Simulation summary

Task: estimate the r²SCAN result for NiAs-type magnesium monosulfide.
Answer: conventional cell volume (Z = 2) 70.76 Å³ and volume per atom 17.69 Å³

Q: What does r²SCAN give for Mg2IrSn (P63/mmc)?
A: The cell volume V is 153.4 Å³ and the number of formula units Z is 2.

Q: What does BEEF-vdW give for ScGdS$_3$ (Pnma, #62)?
A: The unit cell volume (Z = 4) is 440.4 Å³.

Q: What does r²SCAN give for HfN (F-43m)?
A: The volume of the unit cell is 117.1 Å³ and the number of formula units Z is 4.

Task: estimate the HSE06 result for Y3GaAlN5 (I4mm).
Answer: unit cell volume 258.0 Å³ and number of atoms in the cell 20

Q: What does MACE-MPA-0 (machine-learned potential) give for EuCo$_{4}$As$_{3}$ (P4/mmm)?
A: The unit cell volume (8 atoms) is 128.3 Å³.

Q: What does r²SCAN give for IrOs$_2$FeMn$_2$ (P4/mmm, #123)?
A: The conventional cell volume (6 atoms) is 79.62 Å³.

Q: What does CHGNet 0.3.0 (machine-learned potential) give for ordered Ge$_{0.5}$Sn$_{0.5}$ (Fm$\bar{3}$m, #225)?
A: The volume of the unit cell (8 atoms) is 202.1 Å³ and the volume per atom is 25.26 Å³.